Computed values

formula, space group, theory, remark, total spin moment [μB per formula unit]
FeCoPd, I4mm, PBE, another spin order may be lower, 4.97
orthorhombic PbGeS2, No. 26, optB86b-vdW, -, 0.00